Simulation summary

| compound | symmetry | case | theory | remark | formation enthalpy [eV per atom] |
|---|---|---|---|---|---|
| HfAuZn3 | Pnma | - | DFT-r2SCAN | - | -0.23 |
| AlGaPd2Ti2 | P-6m2 | - | DFT-r2SCAN | - | -0.68 |
| Rh2OS2 | R-3m | - | r2SCAN+rVV10 | - | -0.66 |
| Ca2TeS | R-3m | - | r2SCAN+rVV10 | - | -2.15 |
| Sn2In6RhLa2 | P4/mmm | - | DFT-r2SCAN | - | -0.58 |
| Co2Mn3FeP6O24 | P1 | - | r2SCAN+U | - | -2.16 |
| ZnAgRbSe2 | Cmme | - | DFT-HSE06 | - | -0.83 |
| Ti2Y2LiO5S2 | Immm | - | DFT-r2SCAN | - | -3.02 |
| Pt3PdGeSi3 | R3m | - | DFT-r2SCAN | - | -0.45 |
| PtPdSe4 | C2/m | - | r2SCAN+rVV10 | - | -0.38 |
| V23C6 | Fm-3m | - | DFT-r2SCAN | - | -0.34 |
| Al2NiIrCo4 | Cmmm | - | r2SCAN-L | doubtful: it includes the strain energy of another functional's geometry | -0.22 |
| Sn2As2Te5 | P3m1 | P3m1 ordering, 36% unlike pairs | rev-vdW-DF2 | - | -0.13 |
| Fr2Cu2Cl5 | Imma | - | r2SCAN+rVV10 | - | -1.43 |
| Bi2Ba2O2S3 | C2/m | - | DFT-r2SCAN | - | -1.73 |
| AgLi3Ba4Sb4 | Imm2 | - | DFT (LDA) | doubtful: it includes the strain energy of another functional's geometry | -0.93 |
| C12H8BrCuN2 | P-1 | - | r2SCAN+rVV10 | - | 0.08 |
| MgBaP2O7 | P21/c | - | DFT-r2SCAN | - | -2.91 |
| delafossite CuLaO2 | R-3m | - | DFT-r2SCAN | - | -2.47 |
| La3Rh4Si2 | C2/m | - | DFT-r2SCAN | - | -0.94 |
| ScSe | P63/mmc | - | DFT-r2SCAN | - | -1.81 |
| Zn2SnSe4 | I-4 | - | r2SCAN+rVV10 | - | -0.64 |
| NbRbBr6 | F-43m | - | r2SCAN+rVV10 | - | -1.26 |
| Y2Co2Ag | P4/mbm | - | DFT-r2SCAN | - | -0.07 |